When Ba₆RhAg₂ [P2₁/c, #14] is calculated with DFT (r2SCAN), the unit cell volume is 806.0 Å³ and the number of formula units Z is 2.
When Bi4SeTe5 [P2/m] is calculated with HSE06+D3, the unit cell volume (10 atoms) is 335.7 Å³.
When Ti₃N₂ [Pbcn, #60] is calculated with DFT (r2SCAN), the unit cell volume is 222.2 Å³ and the number of atoms in the cell is 20.
When Nb₃VO₈ [P2/m, #10] is calculated with SevenNet-0 (machine-learned potential), the unit cell volume (12 atoms) is 147.5 Å³.
When BaLaThCu₃Sb₄ [P1, #1] is calculated with r2SCAN+rVV10, the unit cell volume (20 atoms) is 488.8 Å³.
When distrontium iridium tetroxide [I4/mmm, #139] is calculated with DFT (r2SCAN), the unit cell volume (Z = 2) is 195.7 Å³.
When MoW3Se12 [R-3] is calculated with hybrid DFT (HSE06), the unit cell volume (hexagonal axes, 48 atoms) is 1039 Å³.
We ran DFT (LDA) on YSn₃ [Pm-3m, #221] and found that its unit cell volume (4 atoms) is 97.51 Å³.
When Ba₂₄NiMo₇O₄₈ [P1, #1] is calculated with DFT (r2SCAN), the unit cell volume is 1287 Å³ and the number of formula units Z is 1.
When TlFeO₂ [P2₁, #4] is calculated with DFT (r2SCAN), the unit cell volume is 449.5 Å³ and the number of atoms in the cell is 24.
We ran WC on BaSrCu₄ [P6/mmm, #191] and found that its unit cell volume is 133.5 Å³ and its number of atoms in the cell is 6.
When LiPbBr₃ [Pm-3m, #221] is calculated with DFT (r2SCAN), the unit cell volume (Z = 1) is 204.7 Å³.
We ran PET-OMat-S (machine-learned potential) on RbAu5 [P6/mmm] and found that its unit cell volume is 136.9 Å³ and its number of formula units Z is 1.
We ran DFT (LDA) on CuGa₂PSe₂ [I-4m2, #119] and found that its unit cell volume is 247.6 Å³, its number of atoms in the cell is 12 and its volume per atom is 20.63 Å³.
When Gd4Co2In5 [P2/m] is calculated with PBE+U, the unit cell volume (Z = 1) is 268.5 Å³.
We ran DFT (PBE) on DyCrB₄ [Pbam, #55] and found that its unit cell volume (24 atoms) is 234.0 Å³.
We ran SevenNet-0 (machine-learned potential) on Cd₄ZnS₄Te [C2, #5] and found that its unit cell volume is 533.0 Å³ and its number of atoms in the cell is 20.
We ran DFT (PBEsol) on delafossite ScCuO₂ [R-3m, #166] and found that its unit cell volume (hexagonal axes) is 151.3 Å³ and its number of atoms in the cell is 12.
When Ti₃MoPd₂ [P-3m1, #164] is calculated with PET-OMat-S (machine-learned potential), the unit cell volume (12 atoms) is 189.2 Å³ and the volume per atom is 15.76 Å³.
We ran MACE-MPA-0 (machine-learned potential) on Ir₂InGa [P4/mmm, #123] and found that its unit cell volume (4 atoms) is 62.54 Å³ and its volume per atom is 15.63 Å³.
When Zr₂ZnSi₂ [Pmmn, #59] is calculated with DFT (r2SCAN), the unit cell volume is 175.4 Å³, the number of atoms in the cell is 10 and the volume per atom is 17.54 Å³.
When Sr4CrNb3O12 [Im-3m] is calculated with r2SCAN+U, the unit cell volume (Z = 2) is 510.8 Å³.
We ran DFT (r2SCAN) on RbNa₂CaPd₆B₂ [P6/mmm, #191] and found that its unit cell volume is 220.2 Å³ and its number of atoms in the cell is 12.
We ran r2SCAN+U on Li₃MgNi₂O₆ [C2/m, #12] and found that its unit cell volume is 198.0 Å³ and its number of formula units Z is 2.
We ran hybrid DFT (HSE06) on V8Cr3W [C2/m] and found that its unit cell volume (Z = 2) is 307.0 Å³ and its volume per atom is 12.79 Å³.
When Cu3AsSe4 [P-43m] is calculated with PET-OMat-S (machine-learned potential), the unit cell volume is 176.9 Å³ and the number of atoms in the cell is 8.
When CaSrTi₂O₆ [Amm2, #38] is calculated with DFT (PBEsol), the unit cell volume is 233.1 Å³, the number of formula units Z is 2 and the volume per atom is 11.66 Å³.
We ran PBE0-1/3+SOC on Cd₃Te₂Cl₂ [I2₁3, #199] and found that its unit cell volume (Z = 4) is 858.2 Å³ and its volume per atom is 30.65 Å³.
When Pb₃WO₆ [Cm, #8] is calculated with r2SCAN+rVV10, the unit cell volume is 329.6 Å³ and the number of atoms in the cell is 20.
When Fe₃Cu [Pm-3m, #221] is calculated with PET-OMat-S (machine-learned potential), the unit cell volume (4 atoms) is 46.90 Å³.
When W₃Ag [Cmmm, #65] is calculated with EAM (force field), the unit cell volume (Z = 2) is 132.6 Å³.
When ThUPdPt₅ [P4/mmm, #123] is calculated with DFT (r2SCAN), the unit cell volume is 146.6 Å³ and the number of atoms in the cell is 8.